## TcK₂Cl₆, thin (111)-oriented layer, t ≈ 11 Å, outermost K atoms replaced with Ag
hybrid DFT (HSE06) results
D(E) averaged from about 0.2 eV below to about 0.2 eV above E_F: 0.607 states/eV per atom

## Co₂C in Pnnm, No. 58
DFT-PBEsol results
D(E) averaged from about 0.2 eV below to about 0.2 eV above E_F: 0.918 states/eV per atom

## TiNbCoSi2 in I-4m2, at 2.5 GPa
TM results
D(E) averaged from about 0.2 eV below to about 0.2 eV above E_F: 0.724 states/eV per atom
spin polarization near the Fermi level: 6.58 %
maximum site-projected spin moment: 1.232 μ_B

## Al₃Ni₂W in P4/mmm, No. 123
WC results
D(E) averaged from about 0.2 eV below to about 0.2 eV above E_F: 0.379 states/eV per atom

## Pt4Pd4Zn in I4/mmm, (110) surface, 11.6 Å film
DFT (LDA) results
D(E) averaged from about 0.2 eV below to about 0.2 eV above E_F: 1.245 states/eV per atom

## Ni₆PdW in P4/mmm, No. 123
HSEsol results
D(E) averaged from about 0.2 eV below to about 0.2 eV above E_F: 0.315 states/eV per atom

## CuPt₂, thin (0001)-oriented layer, t ≈ 13 Å, outermost Pt atoms replaced with Ni
MS0 results
remark: doubtful
D(E) averaged from about 0.2 eV below to about 0.2 eV above E_F: 0.660 states/eV per atom

## D022 NbPd3 in I4/mmm, at 4 GPa
AM05 results
D(E) averaged from about 0.2 eV below to about 0.2 eV above E_F: 0.454 states/eV per atom
average Fermi velocity: 4.666 10⁵ m/s

## Nb2W3Mo4 in P-3m1, +1% biaxial strain in the (0001) plane
r²SCAN+SOC results
D(E) averaged from about 0.2 eV below to about 0.2 eV above E_F: 0.438 states/eV per atom

## Hg₂Pb₃Se₅ in R-3m, No. 166
DFT (r2SCAN) results
D(E) averaged from about 0.2 eV below to about 0.2 eV above E_F: 0.047 states/eV per atom

## AlAg₅ in P4/mmm, No. 123, at 1.5 GPa
AM05 results
D(E) averaged from about 0.2 eV below to about 0.2 eV above E_F: 0.283 states/eV per atom

## ZnNi₆W in P4/mmm, No. 123, -1% (001) biaxial strain
hybrid DFT (HSE06) results
D(E) averaged from about 0.2 eV below to about 0.2 eV above E_F: 0.174 states/eV per atom
elastic strain energy: 2.364 meV atom⁻¹
half-trace of the in-plane stress tensor (compression negative): -3.319 GPa